DFT results

crystal, symmetry, case, theory, result
monoclinic PuHo2Cs2S6, C2/m, -, r2SCAN+rVV10 shifted to the HSE06 gap, refractive index at 589 nm nearly normal to the ab plane 2.10; index of refraction at 32° to the a-axis for a wavelength of 589 nm 2.32; index of refraction at 33° to the b-axis for a wavelength of 589 nm 2.38
RbLiTeI6, P312, -, WC, calculated lowest direct band-gap energy E_dir 2.020 eV
SrSnSi3O9, P-6c2, -, r2SCAN, position of the strongest Raman peak 533 cm⁻¹; integrated intensity of the strongest Raman line as a percentage of the total 27; scattering efficiency of the strongest Raman-active phonon 27 ×10⁻⁹ per cm per sr; total Raman scattering efficiency 100 ×10⁻⁹ per cm per sr; isotropic average of the electronic dielectric tensor 2.71
Cu2CaSnSSe3, Cm, -, HSE06, volume per atom 25.2 Å3/atom
orthorhombic Au2Ag2Ca7, Imm2, -, r2SCAN, stiffness coefficient c11 45.4 GPa; stiffness coefficient c12 32.6 GPa; stiffness coefficient c13 31.2 GPa; stiffness coefficient c22 48.6 GPa; stiffness coefficient c23 21.3 GPa; stiffness coefficient c33 49.4 GPa
orthorhombic CoZrSi, Pnma, "(010) facet, 5.7 Å thin film", r2SCAN, mean density of states in a window of roughly ±0.2 eV centred on EF 0.677 states/eV per atom
rhombohedral In4LaCa2Sr, R-3m, -, r2SCAN, avg. Bader charge (Sr) 1.25 e; avg. Bader charge (Ca) 1.32 e; avg. Bader charge (La) 1.22 e; avg. Bader charge (In) -1.28 e
AlHf2C MAX phase, -, "neutral V_C, C-rich chemical potentials", r2SCAN, formation energy of the unrelaxed defect 3.69 eV